First-principles data

MgZnC in F$\bar{4}$3m, No. 216 | vdW-DF3-opt1 | calculated energy band gap 0.68 eV
BeHfSiO5 in P1 | HSE06 | calculated energy band gap 6.48 eV
KNaO in P4/nmm, No. 129 | HSE06 | calculated energy band gap 3.84 eV
Ba$_{6}$TeSe$_{5}$ in C2/m, No. 12 | r2SCAN+rVV10 | calculated energy band gap 2.18 eV
Ge5Si2 in R3m | HSE06 | calculated energy band gap 1.02 eV
VRe$_{8}$ in I4/mmm, No. 139 | HSE03 | calculated energy band gap 0.00 eV
Sc3CrO6 in R-3 | B3LYP | calculated energy band gap 5.10 eV
ZnAl$_{2}$SnO$_{6}$ in R3, No. 146, R3 chemical order, 77% hetero-pairs | HSE06 | calculated energy band gap 4.81 eV